Sr2Ir4InGa3 in #115 was studied in r2SCAN, where its quadrupole coupling size (In) equals 27.9 MHz and its highest NQR line (In) equals 4.64 MHz.

the a-HfO2–Ir3Al interface was studied in r2SCAN (remark: a learned potential made the glass; this method failed a lab check: effective work function on HfO₂), where its effective work function equals 4.429 eV.

Within PBEsol, NaAg2AlF6 in Fm-3m (at 4.5 GPa) is found to have a volume of 11.8 Å³ per atom.

Within r2SCAN+U, ZnMnSnO4 in #91 is found to have a gap slope with pressure of 8.7 meV/GPa, a calculated gap slope with log volume of -1.34 eV, a calculated least direct gap slope with log volume of -1.34 eV, a log moment slope with log volume of 0.03 and a hydrostatic bulk modulus of 154 GPa.

Within r2SCAN, MgRh6In5 in #65 is found to have a unscreened plasma energy of free electrons of 4.51 eV, a least unscreened plasma energy over polarisations of 4.41 eV, a lowest plasmon of 12.50 eV, a sunlight absorbed by an opaque piece of 46 %, a daylight through a 10 nm film of 27 % and a width of hyperbolic range of 0.00 eV.

Within HSE06, N on the O site paired with N-site C (N(O)–C(N)) in sinoite (Si2N2O) is found to have a binding energy (positive if they attract) (C_N(+1) + N_O(+1) → C_N–N_O(+2)) of 0.85 eV, a binding energy (positive if they attract) (C_N(0) + N_O(+1) → C_N–N_O(+1)) of 0.78 eV, a binding energy (positive if they attract) (C_N(0) + N_O(0) → C_N–N_O(0)) of 0.23 eV, a binding energy (positive if they attract) (C_N(0) + N_O(-1) → C_N–N_O(-1)) of 0.10 eV and a binding energy (positive if they attract) (C_N(-1) + N_O(-1) → C_N–N_O(-2)) of -0.66 eV.

CoFeBi2O8 in #65 ((100) biaxial strain, ε_∥ = +2.25%, ε_⊥ = 0) was studied in r2SCAN, where its mean distance to the nearest neighbour equals 1.947 Å, its shortest distance from Bi to its first shell of neighbours equals 2.164 Å and its longest distance from Bi to its first shell of neighbours equals 2.189 Å.

Cu2AlS3 in #8 was studied in PBEsol, where its density of states within about 0.4 eV of the Fermi level equals 0.508 states/eV per atom.

Within r2SCAN+rVV10, BaO in #176 is found to have a field gradient Vzz (Ba) of 18.8 ×10²¹ V/m², a field gradient's asymmetry (Ba) of 0.57, a quadrupole coupling size (Ba) of 107 MHz, a highest NQR line (Ba) of 56.5 MHz, a field gradient Vzz (O) of 1.87 ×10²¹ V/m² and a field gradient's asymmetry (O) of 0.27.

Ti2TaNbC4 in #10 was studied in r2SCAN, where its volume equals 10.7 Å³ per atom.

orthorhombic YAlO3(001) with an orthorhombic La3TaO7(001) overlayer was studied in r2SCAN+rVV10, where its work of separation equals 2.07 J/m², its shortest distance across equals 1.91 Å and its interface dipole equals -1.21 eV.

CaTi2In4 in I4/mmm was studied in r2SCAN+SOC, where its density of states within about 0.4 eV of the Fermi level equals 0.772 states/eV per atom.

LiNbO3-type MgTiO3 in R3c was studied in HSE06, where its energy of formation equals -3.12 eV per atom. In experiments on MgTiO3 (geikielite, rhombohedral, R-3), the formation enthalpy is -1573 kJ/mol (298 K).

Within r2SCAN+rVV10, LaInSe2 in Amm2 is found to have an energy above hull of 22 meV/atom, a cohesive energy of 4.68 eV/atom and a density of 6.53 g/cm³.

Within r2SCAN, PdCrTiO6 in #102 is found to have a field gradient Vzz (Cr) of -7.83 ×10²¹ V/m², a field gradient's asymmetry (Cr) of 0.26, a quadrupole coupling size (Cr) of 28.4 MHz, a highest NQR line (Cr) of 14.4 MHz, a field gradient Vzz (Ti) of 1.96 ×10²¹ V/m² and a field gradient's asymmetry (Ti) of 0.46.

Within r2SCAN, Fe5Al4 in #139 is found to have a colour CIELAB (L*) of 76, a colour CIELAB (a*) of 1, a colour CIELAB (b*) of -1 and a colour CIELAB (C*) of 2.